Compound	Symmetry	System	Functional	Remark	Result
Cr5Se8	C2/m	(20-1) surface, ending in Se over Cr, Se and Se	r2SCAN	-	work function 5.64 eV
SrLaVO4	I4mm	-	r²SCAN+U	-	mean atomic volume 13.5 A^3/atom
YScTeO6	P-31c	hole transport	r²SCAN with spin–orbit coupling	The holes are so heavy that they may hop rather than move in bands, which the calculation assumes	Seebeck coefficient at 300 K and a carrier concentration of 1e+18 cm⁻³ 800 μV K⁻¹; Seebeck coefficient at 300 K and a carrier concentration of 1e+19 cm⁻³ 602 μV K⁻¹; Seebeck coefficient at 300 K and a carrier concentration of 1e+20 cm⁻³ 404 μV K⁻¹; Seebeck coefficient at 300 K and a carrier concentration of 1e+21 cm⁻³ 215 μV K⁻¹
Sc2Ga8Al	P4/mmm	-	r2SCAN	-	density of states at the Fermi level 0.29 per eV per atom